Computed values

When TaPd2Ge3 (space group P212121) is calculated with r2SCAN, the volume of the unit cell is 397.7 Å³ and the number of atoms in the cell is 24.

When Sb2Te2S (space group R-3m) is calculated with rev-vdW-DF2, the unit cell volume (hexagonal axes) is 447.1 Å³, the number of formula units Z is 3 and the volume per atom is 29.81 Å³.

When Mg3NiCu2 (space group Cmmm, #65) is calculated with r2SCAN, the cell volume (12 atoms) is 176.2 Å³.

We ran r2SCAN on Mg2ZrTiN4 (space group P2/m, #10) and found that its cell volume is 85.14 Å³ and its number of formula units Z is 1.

We ran PBEsol on ordered Ga0.5Al0.5N (space group P3m1, #156) and found that its unit cell volume (4 atoms) is 43.68 Å³.

When CaFeF4 (space group I4/mcm, #140) is calculated with r2SCAN+U, the volume of the conventional unit cell is 304.1 Å³ and the number of atoms in the cell is 24.

We ran HSE06 on Cd4HgZnS6 (space group P3m1) and found that its unit cell volume is 295.8 Å³, its number of formula units Z is 1 and its volume per atom is 24.65 Å³.

When MgIn2GaSn2 (space group Ibam, #72) is calculated with r2SCAN, the unit cell volume (24 atoms) is 608.3 Å³ and the volume per atom is 25.34 Å³.

We ran r2SCAN on MgSeO4 (space group Pnma, #62) and found that its unit cell volume is 298.3 Å³, its number of formula units Z is 4 and its volume per atom is 12.43 Å³.

We ran r2SCAN on GaMoO4F (space group P4/nmm) and found that its unit cell volume (Z = 2) is 183.5 Å³ and its volume per atom is 13.11 Å³.

When GeSe2 (space group P-3m1, #164) is calculated with optB88-vdW, the volume of the conventional unit cell is 71.89 Å³, the number of atoms in the cell is 3 and the volume per atom is 23.96 Å³.

When La3Ge2Cl3 (space group C2/m) is calculated with r2SCAN+rVV10, the conventional cell volume (32 atoms) is 887.4 Å³.

When ZrTiO4 (space group P2/c) is calculated with CHGNet 0.3.0 (machine-learned potential), the cell volume (12 atoms) is 159.2 Å³ and the volume per atom is 13.26 Å³.

We ran r2SCAN+rVV10 on AuAlS2 (space group Pccm) and found that its conventional cell volume is 176.6 Å³ and its number of formula units Z is 2.

We ran r2SCANh on pyroxene-type BiGaO3 and found that its unit cell volume (Z = 4) is 276.4 Å³.

When Mg2TeSe (space group P-4m2, #115) is calculated with OFR2, the cell volume is 116.5 Å³, the number of formula units Z is 1 and the volume per atom is 29.12 Å³.

We ran vdW-DF3-opt2 on HgIn2Se4 (space group I-4, #82) and found that its cell volume is 402.2 Å³ and its number of atoms in the cell is 14.

We ran r2SCAN+rVV10 on Cu(IO3)(OH) (space group Pnma) and found that its cell volume V is 331.0 Å³, its number of atoms in the cell is 28 and its volume per atom is 11.82 Å³.

We ran PET-OMat-S (machine-learned potential) on FePd2Au (space group P4/mmm) and found that its cell volume V (4 atoms) is 60.95 Å³.

When CoMoTeO6 (space group P21212) is calculated with r2SCAN+U+rVV10, the cell volume V is 231.1 Å³ and the number of atoms in the cell is 18.

We ran r2SCAN+rVV10 on C6H13O3PSe (space group Cc) and found that its volume of the conventional unit cell is 938.9 Å³, its number of formula units Z is 4 and its volume per atom is 9.780 Å³.

We ran r2SCAN+rVV10 on ScNi4Au (space group F-43m, #216) and found that its unit cell volume (24 atoms) is 304.7 Å³.

When ScY2AlO6 (space group P-6m2, #187) is calculated with r2SCAN, the conventional cell volume (Z = 1) is 126.6 Å³.

We ran r2SCAN on BaSb2O4 (space group C2/c, #15) and found that its conventional cell volume is 496.7 Å³, its number of formula units Z is 4 and its volume per atom is 17.74 Å³.